Simulation summary

According to HSE, MgCdHg2Se4 [Pmm2] has a conventional cell volume of 228.4 Å³ and a number of formula units Z of 1.
According to SevenNet-l3i5 (machine-learned potential), ZrTe [P-6m2] has a conventional cell volume (2 atoms) of 48.88 Å³.
According to GGA-PBEsol, Hg2SSe [I41/amd] has a conventional cell volume of 346.8 Å³ and a number of formula units Z of 4.
At the MACE-MPA-0 (machine-learned potential) level, ZnSiBi2 [R3m] shows a conventional cell volume (hexagonal axes) of 374.6 Å³ and a number of formula units Z of 3.